PET-MAD-S 1.6 (machine-learned potential) gives WMoGe<sub>2</sub>Si<sub>2</sub> (No. 38) a volume of the unit cell of 169.7 Å³ and a number of atoms in the cell of 12.
rev-vdW-DF2 predicts that Ge4SSeTe2 (Pm) has a volume of the unit cell of 203.7 Å³, a number of atoms in the cell of 8 and a volume per atom of 25.47 Å³.
PBE+D3(BJ) gives SnTiS2Te2 (Pm) a volume of the unit cell (Z = 1) of 150.3 Å³ and a volume per atom of 25.06 Å³.
r²SCAN predicts that antiperovskite Ba<sub>3</sub>SnO (No. 221) has a volume of the unit cell of 163.6 Å³, a number of atoms in the cell of 5 and a volume per atom of 32.73 Å³.
r2SCAN+rVV10 gives Rb<sub>3</sub>Ti<sub>3</sub>Te<sub>11</sub> (No. 14) a volume of the unit cell of 2374 Å³ and a number of atoms in the cell of 68.
r²SCAN gives CoWF6 (R-3) a volume of the unit cell (hexagonal axes, 24 atoms) of 313.8 Å³.
optB88-vdW predicts that Sc<sub>2</sub>InGaSe<sub>6</sub> (No. 164) has a volume of the unit cell (10 atoms) of 267.2 Å³.
r²SCAN gives Co<sub>4</sub>CuSn<sub>5</sub> (No. 123) (remark: doubtful) a volume of the unit cell (10 atoms) of 161.5 Å³ and a volume per atom of 16.15 Å³.
r²SCAN gives Ti4Mn3Fe (P4/mmm) a volume of the unit cell of 103.5 Å³ and a number of formula units Z of 1.
r2SCAN+D4 gives TiTe2 (P63mc) a volume of the unit cell of 169.7 Å³, a number of atoms in the cell of 6 and a volume per atom of 28.29 Å³.
PBEsol predicts that NaYPd<sub>2</sub>Bi<sub>2</sub> (No. 194) has a volume of the unit cell of 275.9 Å³, a number of formula units Z of 2 and a volume per atom of 22.99 Å³.
PBE gives wurtzite cadmium monosulfide a volume of the unit cell of 104.4 Å³ and a number of atoms in the cell of 4.